Within PET-MAD-S 1.6+D3(BJ) (machine-learned potential), Cs1 F6 Ga1 Sn1 in P1, no. 1 is found to have a cell volume of 158.9 Å³ and a number of atoms in the cell of 9. Within r2SCAN, TaRh4Al5 in P4/mmm is found to have a cell volume (Z = 1) of 138.7 Å³. C1 Hf1 N1 Sc1 in R-3m, no. 166 was studied in r2SCAN, where its cell volume (hexagonal axes, Z = 6) equals 290.4 Å³ and its volume per atom equals 12.10 Å³. Within r2SCAN, Fe1 O12 Y6 in R-3, no. 148 is found to have a cell volume (hexagonal axes) of 746.6 Å³, a number of atoms in the cell of 57 and a volume per atom of 13.10 Å³. Within PBE, Si1 Ta1 Tc1 in Pnma, no. 62 is found to have a cell volume (Z = 4) of 182.4 Å³. Within PBEsol, O6 Pb1 Sn2 Sr1 in P4/mmm, no. 123 is found to have a cell volume of 134.8 Å³ and a number of formula units Z of 1. Hf2 Ta1 Ti8 Zr1 in C2/m, no. 12 was studied in r2SCAN, where its cell volume (Z = 2) equals 446.5 Å³ and its volume per atom equals 18.60 Å³. Within r2SCAN, Cd1 Cl4 Cu2 in P-42m, no. 111 is found to have a cell volume (Z = 1) of 163.7 Å³. Within r2SCAN+rVV10, O4 Rb3 Ta1 in Pmn21, no. 31 is found to have a cell volume (16 atoms) of 380.0 Å³ and a volume per atom of 23.75 Å³. Within r2SCAN, FeNiGe in Cmcm is found to have a cell volume of 145.4 Å³ and a number of formula units Z of 4. Within r2SCAN+rVV10, Ac1 Cs2 Pu1 S4 in P2/m, no. 10 is found to have a cell volume of 259.6 Å³ and a number of atoms in the cell of 8. Nb5 Pd5 Te2 in P-4m2, no. 115 was studied in r2SCAN, where its cell volume (12 atoms) equals 238.1 Å³.